| formula | symmetry | method | D(EF) [per eV per atom] |
|---|---|---|---|
| Mg3ZrRh3 | Cmmm | r²SCAN | 0.33 |
| WPt2Ge3 | Pmc21 | r²SCAN | 0.20 |
| BaPd2Al3 | Cmcm | r²SCAN | 0.40 |
| Hf6FeP2 | P-62m | r²SCAN | 0.63 |
| La4Au2O | Cmce | r²SCAN | 0.86 |
| Zr6CrBi2 | P-62m | r²SCAN | 0.67 |
| LaHg2 | P6/mmm | r²SCAN | 0.70 |
| SrLa4Bi5 | Immm | r2SCAN+rVV10 | 0.46 |
| EuAu2Ge2 | I4/mmm | r²SCAN | 0.44 |
| Ca2Au4Ga3Ge | P-4m2 | r²SCAN | 0.37 |
| BaPd4Ga4 | I4/m | r²SCAN | 0.30 |
| La6PtAg5 | Cmmm | r²SCAN | 0.78 |
| Ni3RuIr3 | P63/m | r²SCAN | 1.18 |
| Pt5Cu7 | C222 | r²SCAN | 0.33 |
| Ni3Bi2Te2 | C2/m | r2SCAN+rVV10 | 0.56 |
| NiGa4Al | I4/mcm | r²SCAN | 0.17 |
| Ti2Pd6Au | C2/m | r²SCAN | 0.75 |
| BaGeP | Pmma | r2SCAN+rVV10 | 0.35 |
| Ti5MoZn2 | I4/mmm | r²SCAN | 0.88 |
| LiMn3Cl8 | C2/m | r2SCAN+U+rVV10 | 0.41 |
| CaNi4In6 | I-42m | r²SCAN | 0.50 |
| CaTa6C3S6 | C2/m | r²SCAN | 0.23 |
| CuGa2Te4 | P-42m | r2SCAN+rVV10 | 0.50 |
| La4GeSbSe2 | P2/m | r2SCAN+rVV10 | 0.29 |